Simulation summary

monoclinic Zr6C5 [C2/m] was studied in r2SCAN with the coupling to phonons, where its Sommerfeld coefficient γ in r2SCAN equals 7.75 mJ/(mol K²).
orthorhombic Lu3Os [Pnma] was studied in r2SCAN with the coupling to phonons, where its Sommerfeld coefficient γ in r2SCAN equals 6.53 mJ/(mol K²).
Within r2SCAN with the coupling to phonons, orthorhombic KAg3Al2 [Cmcm] is found to have a Sommerfeld coefficient γ in r2SCAN of 3.81 mJ/(mol K²).
Within r2SCAN with the coupling to phonons, rhombohedral In2Zr5N3 [R-3m] is found to have a Sommerfeld coefficient γ in r2SCAN of 14.48 mJ/(mol K²).